r²SCAN predicts that Nb₂AuC (P6₃/mmc, hexagonal) has an energy above hull of 0.0 meV/atom, a cohesive energy of 6.45 eV/atom, a states at Fermi level of 0.51 per eV per atom, an unenhanced Sommerfeld coefficient of 4.80 mJ/(mol K²), a density of 10.94 g/cm³ and a formation energy with spin-orbit coupling of -0.485 eV/atom. r²SCAN predicts that Nb₂Co₆B (Fm-3m, cubic) has an energy above hull of 113 meV/atom, a cohesive energy of 5.37 eV/atom, a states at Fermi level of 0.47 per eV per atom, an unenhanced Sommerfeld coefficient of 9.90 mJ/(mol K²) and a density of 9.07 g/cm³. r²SCAN gives Ta₃Mo₅ (Immm, orthorhombic) an energy above hull of 4 meV/atom, a cohesive energy of 6.69 eV/atom, a states at Fermi level of 0.45 per eV per atom, an unenhanced Sommerfeld coefficient of 8.56 mJ/(mol K²), a density of 12.95 g/cm³ and a formation energy with spin-orbit coupling of -0.194 eV/atom. r²SCAN+rVV10 gives Y₆P₂Te₃S (C2/m, monoclinic) an energy above hull of 18 meV/atom, a cohesive energy of 5.51 eV/atom, a states at Fermi level of 0.37 per eV per atom, an unenhanced Sommerfeld coefficient of 10.4 mJ/(mol K²), a density of 5.51 g/cm³ and a formation energy with spin-orbit coupling of -1.864 eV/atom.